We ran r2SCAN + SOC on LaPt2B (P6222) (remark: The undoped crystal's own electrons and holes change the coefficient by 10 μV/K or more up to 10²¹ per cm³ at 300 K, up to 10²¹ at 600 K and up to 10²¹ at 900 K, and the second set's often at heavier doping and lower temperature too. Those values, of which some even have their sign reversed, hang on the overlap, and on giving electrons and holes the same relaxation time. r2SCAN can close a real gap. HSE06 gives these bands no gap) and found that its intrinsic thermopower at 300 K with a scattering rate proportional to the density of states is 4 uV/K, its intrinsic thermopower at 600 K with a scattering rate proportional to the density of states is 4 uV/K and its intrinsic thermopower at 900 K with a scattering rate proportional to the density of states is 4 uV/K. When Zr3Ba4O10 (I4/mmm) is calculated with DD-RSH-CAM with spin-orbit coupling, the theoretical band gap Eg is 5.90 eV. We ran r2SCAN shifted to the HSE06 gap on RbLaSiC4N8 (I-4) and found that its direct-transition absorption onset at α = 1 × 10⁴ cm⁻¹ is 5.71 eV, its theoretical absorption onset energy minus bandgap is 0.08 eV, its direct-transition absorption onset at α = 10 × 10⁴ cm⁻¹ is 5.76 eV, its coefficient of direct absorption for 589 nm light is 0.00 per μm and its ideal solar cell efficiency for a 0.5 μm thick absorber with direct absorption only is 0.0 %. When Zn3S2Te (I-4m2) (uniaxially strained by -1.5% along [001], zero transverse strain) is calculated with Stillinger-Weber (force field), the strain energy is 1.679 meV/atom and the σ_uniaxial (tensile > 0) is -1.602 GPa. When Al3Y5C4 (P4/mbm) is calculated with r2SCAN meta-GGA, the electrical resistivity along the a axis at 300 K is 130 μΩ·cm and the c-axis resistivity at 300 K is 60 μΩ·cm. We ran SevenNet-0 (machine-learned potential) on Rh2FeMn3 (P4/mmm) and found that its volume is 12.5 Å3/atom. When MnSnSb (Fmmm) is calculated with r2SCAN meta-GGA, the magnetic moment per atom is 0.00 μ_B/atom. When a-(SiO2)0.71(K2O)0.194(Na2O)0.097 is calculated with r2SCAN meta-GGA (remark: a learned potential made the glass), the static dielectric constant ε0 is 6.16. When a-(Al2O3)0.429(SrO)0.571 is calculated with r2SCAN+rVV10 (remark: a learned potential made the glass; this method failed its lab check; its conductivities tend to be low), the κ at 300 K in the Allen-Feldman model is 0.804 W m⁻¹ K⁻¹ and the thermal diffusivity at 300 K is 0.387 mm²/s. We ran r2SCAN meta-GGA on InCaF3 (R3m) and found that its maximum e33 over all directions is 0.97 C m⁻², its highest longitudinal piezoelectric charge constant d is 56.7 pC/N, its maximum shear piezoelectric response d_shear is 61.8 pC/N, its absolute value of the hydrostatic piezoelectric charge coefficient is 27.7 pC/N, its effective g33 along the optimum direction is 368 mV m/N and its largest electromechanical coupling k_t² is 24.0 %. Measurements on CdS (wurtzite, P63mc) find a bulk modulus of 62.7 GPa. When zinc-blende CdS is calculated with PBEsol, Reuss's bound at 300 K, on the crystal relaxed again in that, the bulk elastic modulus is 60 GPa. We ran HSE06 + SOC on hole carriers in ordered Sc2Se2.5S0.5 (C2/m) and found that its peak relaxation-time-normalized power factor at 300 K is 5.2 ×10¹⁰ W/(m K² s), its peak relaxation-time-normalized power factor at 600 K is 15 ×10¹⁰ W/(m K² s) and its peak relaxation-time-normalized power factor at 900 K is 25 ×10¹⁰ W/(m K² s). We ran r2SCAN+rVV10 on GaBa3Sb3 (Cmce) and found that its average Bader charge of Ba is 1.32 e, its average Bader charge of Ga is 0.15 e and its average Bader charge of Sb is -1.37 e. We ran r2SCAN meta-GGA on Fr2AgAlF6 (Fm-3m) and found that its electron DOS mass mde is 0.51 m₀, its effective density of states at the conduction band edge at 300 K is 9.2e+18 cm^-3, its gap to the next-higher conduction band is 3.81 eV, its effective mass of holes is 13 m₀, its density of states effective mass of holes is 29 m₀ and its VB effective density of states at 300 K is 3.9e+21 cm^-3. When Al4BaO7 (C2/c) (temperature: 300 K) is calculated with r2SCAN meta-GGA, the phononic part of the thermal conductivity is 7.1 W m⁻¹ K⁻¹, the lattice thermal conductivity κ_pure of isotopically pure material is 7.1 W m⁻¹ K⁻¹, the lattice thermal conductivity κL for 100 nm grains is 4.6 W m⁻¹ K⁻¹, the phonon thermal diffusivity Dph is 3.5 mm²/s, the heat capacity at constant volume (Cv) is 2.03 MJ/(m³ K) and the heat-capacity-weighted phonon–phonon linewidth in per cent of frequency is 1.2. When a-(In2O3)0.518(Ga2O3)0.3(SnO2)0.182 is calculated with r2SCAN+rVV10 (remark: a learned potential made the glass; this method failed its lab check; its conductivities tend to be low), the thermal conductivity (Allen-Feldman, 100 K) is 0.445 W m⁻¹ K⁻¹, the thermal conductivity (Allen-Feldman, 150 K) is 0.588 W m⁻¹ K⁻¹, the thermal conductivity (Allen-Feldman, 200 K) is 0.685 W m⁻¹ K⁻¹, the thermal conductivity (Allen-Feldman, 250 K) is 0.752 W m⁻¹ K⁻¹, the thermal conductivity (Allen-Feldman, 400 K) is 0.855 W m⁻¹ K⁻¹ and the thermal conductivity (Allen-Feldman, 500 K) is 0.885 W m⁻¹ K⁻¹. We ran r2SCAN+rVV10 on LiAuI4 (P21/c) and found that its me* (9° from [001]) is 0.46 m₀, its effective mass of conduction electrons along a direction inclined 9° to the reciprocal lattice vector a* is 0.67 m₀ and its electron m* (∥ b) is 3.0 m₀. We ran HSE06 + SOC on hole carriers in ZnBa2AsN (P2_1/m) and found that its absolute Seebeck coefficient S(T = 300 K) at doping level N = 1e+18 cm⁻³ is 508 uV/K, its absolute Seebeck coefficient S(T = 300 K) at doping level N = 1e+19 cm⁻³ is 310 uV/K and its absolute Seebeck coefficient S(T = 300 K) at doping level N = 1e+20 cm⁻³ is 117 uV/K. We ran r2SCAN+rVV10 on Ag8GeTe6 (Pmn2_1) and found that its electric field gradient (EFG) Vzz at germanium nuclei is -1.00 ×10²¹ V/m², its asymmetry parameter η of the Ge EFG tensor is 0.79, its modulus of the germanium nuclear quadrupole coupling e²Qq/h is 4.73 MHz and its maximum germanium nuclear quadrupole resonance (NQR) frequency is 0.747 MHz. When Cu6BaSi2 (P4/mmm) is calculated with r2SCAN meta-GGA, the width of the hyperbolic frequency range is 0.00 eV and the mean interband ε″ (800–2500 nm) is 30. We ran r2SCAN+rVV10 on LaK3Sb2Te6 (C2/m) and found that its Sb–Te nearest-neighbor distance is 3.09 Å, its La–Te nearest-neighbor distance is 3.22 Å and its K–Te nearest-neighbor distance is 3.44 Å. We ran r2SCAN meta-GGA on GaTl5F8 (F-43m) and found that its electron DOS mass mde is 3.9 m₀, its effective density of states at the conduction band edge at 300 K is 1.9e+20 cm^-3, its gap to the next-higher conduction band is 0.53 eV, its effective mass of holes is 5.8 m₀, its density of states effective mass of holes is 11 m₀ and its VB effective density of states at 300 K is 9.6e+20 cm^-3. We ran r2SCAN+SOC on Ga4BaGe3 (P4/mmm) and found that its volume is 21.8 Å3/atom. We ran r2SCAN+rVV10 shifted to the HSE06 gap on AgCuCs4P2 (C2/m) and found that its theoretical absorption onset energy minus bandgap is 0.21 eV, its direct-transition absorption onset at α = 10 × 10⁴ cm⁻¹ is 2.39 eV, its coefficient of direct absorption for 589 nm light is 4.5 per μm and its ideal solar cell efficiency for a 0.5 μm thick absorber with direct absorption only is 23.8 %. We ran vdW-DF2 on NiSi2 (Fm-3m) (+2% uniaxial strain along [110]) (remark: without LO-TO splitting) and found that its highest phonon wavenumber at q = 0 (without LO–TO splitting) is 272 cm⁻¹. When Ba(OCN)I (Pnma) is calculated with r2SCAN meta-GGA, the specific isochoric heat capacity cv at T = 298 K is 0.318 J/g·K. We ran HSE06 + SOC on Al0.3125In0.6875P/AlSb0.375As0.625, (001) orientation, at the in-plane lattice constant of InP and found that its CBO (AlSb0.375As0.625 − Al0.3125In0.6875P) is 0.127 eV, its VBO (Al0.3125In0.6875P − AlSb0.375As0.625) is -0.439 eV, its theoretical bandgap of Al0.3125In0.6875P is 1.835 eV and its theoretical bandgap of AlSb0.375As0.625 is 1.523 eV. We ran GGA-PBEsol on Cd5STe2Se2 (C2/m) and found that its electronic density of states near the Fermi level (within about 0.4 eV) is 0.308 states/eV per atom. When Sn5AgSr2 (I4mm) is calculated with r2SCAN meta-GGA, the ε′(633 nm) is -5.4 and the imaginary dielectric function ε2(633 nm) is 20. When C18H20CuN4O6 (P-1) is calculated with r2SCAN+rVV10, the stiffness coefficient c24 is -1.1 GPa, the stiffness coefficient c25 is -2.6 GPa, the stiffness coefficient c26 is 0.7 GPa, the stiffness coefficient c34 is -2.4 GPa, the stiffness coefficient c35 is -9.0 GPa and the stiffness coefficient c36 is 3.0 GPa. When a neutral Zn vacancy defect in L12 ZnPt3 (zinc-rich environment) is calculated with r2SCAN meta-GGA, the ΔEf without atomic relaxation is 2.16 eV and the total moment difference (final − initial) is 0.0 μB. When Hg0.1875Cd0.8125Se/Zn0.8125Cd0.1875Te on GaSb(001) is calculated with HSE06 + SOC, the CBO (Zn0.8125Cd0.1875Te − Hg0.1875Cd0.8125Se) is 1.432 eV, the VBO (Hg0.1875Cd0.8125Se − Zn0.8125Cd0.1875Te) is -0.675 eV, the theoretical bandgap of Hg0.1875Cd0.8125Se is 1.035 eV and the theoretical bandgap of Zn0.8125Cd0.1875Te is 1.793 eV.